Computed values

Formula & Space group & Method & Remark & Result \\
\hline
Cu$_{2}$SrAs$_{4}$ & No. 139 & HSEsol & - & cell volume per atom 21.6 Å³/atom \\
Pb$_{2}$SeI$_{2}$ & No. 164 & r2SCAN+rVV10 & - & low-frequency dielectric constant 33.7 \\
cubic K2CrF6 & Fm-3m & r2SCAN+U & the magnetic order is undecided & net magnetization 0.22 Bohr magnetons per atom \\
Ga$_{2}$MgAs$_{3}$H$_{3}$Se & No. 36 & r²SCAN & - & cell volume per atom 20.5 Å³/atom \\